Calculated properties

- intermetallic RbLi2Bi (space group Fm-3m): DFT-LDA direction-averaged hole mass m$_h$ (harmonic mean) 0.135 m_e, G$_{Hill}$ 13.63 GPa, E$_{VRH}$ 34.55 GPa, single-crystal elastic constant C11 58.20 GPa, single-crystal elastic constant C12 8.08 GPa
- LaScInN$_3$ (space group P2/m): DFT (PBEsol) direction-averaged hole mass m$_h$ (harmonic mean) 0.545 m_e, G$_{Hill}$ 72.97 GPa, E$_{VRH}$ 189.2 GPa, polycrystalline Poisson's ratio ν (Hill average) 0.296, longitudinal wave speed c$_L$ in a polycrystal 6.127 km s⁻¹
- La$_2$OTe$_2$ (space group Ibam): r²SCAN+D3(BJ)-ATM direction-averaged hole mass m$_h$ (harmonic mean) 0.406 m_e
- C$_{10}$H$_{20}$MgO$_{12}$ (space group P$\bar{1}$): optB88-vdW (remark: doubtful) direction-averaged hole mass m$_h$ (harmonic mean) 4.465 m_e